1. C3H3F3N4 in No. 14: r2SCAN+rVV10 cell volume V 517.4 Å³, number of atoms in the cell 52